First-principles data

[PBE+D3(BJ)] trigonal Ti2W2S3Se5 in No. 156: unit cell volume = 233.1 Å³, number of atoms in the cell = 12, volume per atom = 19.42 Å³
[PBEsol] hexagonal Zn3Au2PdZr3 in No. 189: unit-cell volume = 155.5 Å³, number of atoms in the cell = 9
[PBEsol] PbMg4SeTe4 in I4/mmm: unit-cell volume = 526.4 Å³, number of atoms in the cell = 20
[PW91] hexagonal CuNb in No. 194: cell volume (Z = 2) = 67.15 Å³
[r²SCAN] tetragonal CdZnO2 in No. 115: conventional cell volume = 55.97 Å³, number of atoms in the cell = 4, volume per atom = 13.99 Å³
[PET-OMat-S (machine-learned potential)] monoclinic NiTaHfSi2 in No. 12: unit cell volume = 297.4 Å³, number of formula units Z = 4
[SevenNet-l3i5 (machine-learned potential)] Ga2CO in P-4m2: cell volume V (Z = 1) = 49.94 Å³, volume per atom = 12.49 Å³
[N12] trigonal Al3In3NP5 in No. 156: volume of the unit cell (12 atoms) = 247.6 Å³, volume per atom = 20.63 Å³
[PBEsol] Ca2ZrPbO6 in P4/mmm: conventional cell volume (Z = 1) = 142.3 Å³, volume per atom = 14.23 Å³
[PBEsol] La3Au3Sb4 in I-43d: cell volume V = 1021 Å³, number of formula units Z = 4
[PBE+D3(BJ)] orthorhombic SnLi4SiP4 in No. 38: volume of the conventional unit cell = 347.9 Å³, number of formula units Z = 2
[SevenNet-l3i5 (machine-learned potential)] NbWRuNi in P-1: unit cell volume (Z = 1) = 58.84 Å³
[r²SCAN+D4] monoclinic Lu2CN2Cl4 in No. 12: volume of the conventional unit cell = 466.7 Å³, number of atoms in the cell = 18
[r²SCAN+U] LaNiO3 in Imma: conventional cell volume = 227.6 Å³, number of atoms in the cell = 20
[r²SCAN] Ba13Ir2Cd4 in Immm: unit cell volume (38 atoms) = 1872 Å³, volume per atom = 49.25 Å³
[HSE06+D3(BJ)] 1T-titanium disulfide: unit cell volume = 53.63 Å³, number of formula units Z = 1